Calculated properties

CsMnPO3F3 (P21, #4) | r2SCAN+U | theoretical energy gap of the non-polar reference: 1.56 eV